{"formula": "MgCd2ZnSe4", "sg": "No. 82", "xc": "r2SCAN+rVV10", "magnesium electric field gradient (V_zz) [×10²¹ V/m²]": -0.23, "magnesium electric field gradient (EFG) asymmetry parameter": 0.00, "absolute value of the nuclear quadrupole coupling constant of magnesium [MHz]": 1.11, "highest pure quadrupole resonance frequency of magnesium [MHz]": 0.334, "zinc electric field gradient (V_zz) [×10²¹ V/m²]": -0.23, "zinc electric field gradient (EFG) asymmetry parameter": 0.00}
{"formula": "HgSn2I4", "sg": "R-3m", "xc": "HSE", "calculated band gap [eV]": 2.1}
{"formula": "zirconium germanate (001)/yttrium platinum antimonide (100) interface", "xc": "r2SCAN+rVV10", "separation work [J/m^2]": 1.05, "minimum distance across the interface d_min [angstrom]": 2.09, "dipole-induced potential shift at the interface [eV]": 0.522}
{"formula": "Bi2O2(SO4)", "sg": "No. 15", "case": "tin substitutional on bismuth (Sn_Bi)", "xc": "r2SCAN with HSE06 band edges", "ZPL energy for electron capture by the 0 charge state [eV]": 2.18, "lattice relaxation energy for electron capture by the 0 charge state [eV]": 1.26, "average vibrational quantum for electron capture by a centre of charge 0 [meV]": 52, "S (Huang–Rhys, lower bound) for e⁻ capture at q = 0": 24.3, "classical barrier for nonradiative electron capture in the 0 charge state [eV]": 0.17, "luminescence peak if a centre of charge 0 captures an electron radiatively [eV]": 0.92}
{"formula": "Ca3N2", "sg": "No. 164", "case": "ε_biax = +2.4% in the (10-10) plane", "xc": "evGW@r2SCAN", "calculated direct gap E_g,dir [eV]": 3.113, "lab value": "unstrained Ca3N2 (α, anti-bixbyite, Ia-3): band gap = 1.55 eV"}
{"formula": "C36H30Ge2O2", "sg": "No. 2", "xc": "r2SCAN+rVV10", "absolute value of the nuclear quadrupole coupling constant of oxygen [MHz]": 17.4, "highest pure quadrupole resonance frequency of oxygen [MHz]": 4.92}
{"formula": "HfNbZn4", "sg": "No. 216", "xc": "r²SCAN", "reflectivity (450 nm) [%]": 45, "reflectivity (550 nm) [%]": 50, "reflectivity (633 nm) [%]": 50, "reflectivity (650 nm) [%]": 50}
{"formula": "GeS", "sg": "No. 198", "xc": "r²SCAN", "ρ [g/cm³]": 3.75, "cohesion energy [eV per atom]": 3.64, "lab value": "GeS (Pnma): cohesive energy = 715 kJ/mol (heats of formation); GeS (amorphous): density = 3.31 g/cm³ (red-brown form, specific gravity)"}
{"formula": "La2CuS4", "sg": "No. 11", "xc": "r²SCAN", "ħω_p [eV]": 2.93, "root-mean-square Fermi velocity [×10⁵ m/s]": 9.07, "product of electrical resistivity ρ and carrier mean free path λ [×10⁻¹⁶ Ω m²]": 51.7, "minimum plasma energy ħω_p [eV]": 0.06, "maximum plasma energy ħω_p [eV]": 5.08, "electrical resistivity times electron mean free path (ρ·λ) for transport along the best axis [×10⁻¹⁶ Ω m²]": 17.3}
{"formula": "ZrNi5", "sg": "No. 65", "case": "+0.8% uniaxial deformation along [010]", "xc": "HSE", "remark": "without LO-TO splitting", "highest Γ-point phonon frequency [cm⁻¹]": 254}
{"formula": "Li2Ag3ReO6", "sg": "No. 12", "xc": "HSE", "V/N [Å³/atom]": 12}
{"formula": "YIn3S6", "sg": "No. 146", "xc": "r²SCAN", "G [GPa]": 26, "elastic modulus [GPa]": 70}
{"formula": "Sc2PtCu2", "sg": "I4/mmm", "xc": "r2SCAN+rVV10", "V/N [Å³/atom]": 16}
{"formula": "Sc2Al3BN6", "sg": "No. 146", "case": "ε_biax = +2% in the (0001) plane", "xc": "LC-ωPBE", "calculated band gap [eV]": 9.4}
{"formula": "Lu3ZrO", "sg": "No. 221", "xc": "DFT-LDA", "frequency of the lowest Γ-point optical mode (negative values denote imaginary frequencies) [cm⁻¹]": 105.5}
{"formula": "LaZnSn", "sg": "No. 194", "xc": "r²SCAN", "α_V/3 at room temperature [ppm/K]": 12.2, "fully quasi-harmonic thermal expansion coefficient at room temperature [ppm/K]": 13.0, "Grüneisen parameter γ at room temperature": 1.47, "thermal pressure slope α_V·K_T at room temperature [MPa/K]": 2.3, "relative volume increase due to zero-point motion [% of volume]": 0.32, "equilibrium volume at room temperature [Å³/atom]": 26.60}
{"formula": "Ni3CoSe2S2", "sg": "Cmm2", "xc": "r2SCAN+SOC", "S orbital moment for magnetization along the b axis [Bohr magnetons]": 0.001}
{"formula": "rock-salt BaO", "sg": "Fm-3m", "case": "+3% shear strain between [001] and [110]", "xc": "HSE", "⟨d_NN⟩ [angstrom]": 2.764, "shortest O nearest-neighbour distance [angstrom]": 2.764, "maximum first-shell bond length around oxygen [angstrom]": 2.765}
{"formula": "Hf2ZrPt4Sb4", "sg": "No. 121", "xc": "HSE06+SOC", "thermopower S (undoped, a direction, 900 K) [μV/K]": 50, "Seebeck coefficient S_c of the undoped material at 900 K [μV/K]": -101}
{"formula": "AgTe4Se7", "sg": "Cm", "xc": "r2SCAN+rVV10", "resistivity–mean free path product along the worst axis [×10⁻¹⁶ Ω m²]": 120}
{"formula": "Sr3RhCu", "sg": "No. 11", "xc": "r²SCAN", "calculated band gap [eV]": 0.0}
{"formula": "KZr2F8", "sg": "C2/m", "xc": "r²SCAN", "nearest-neighbour Zr–F distance [angstrom]": 2.15, "nearest-neighbour K–F distance [angstrom]": 2.69}
{"formula": "GaTaO4", "sg": "No. 65", "case": "T/K = 300", "xc": "r²SCAN", "lattice contribution to the thermal conductivity parallel to a [W/(m K)]": 14, "phonon thermal conductivity along b [W/(m K)]": 6.9, "c-axis lattice thermal conductivity [W/(m K)]": 23}
{"formula": "Nb4SnSiC2", "sg": "No. 187", "xc": "r²SCAN", "real part of the dielectric constant at a wavelength of 633 nm": 3.2, "absorptive part ε_2 of the complex permittivity for 633 nm light": 23}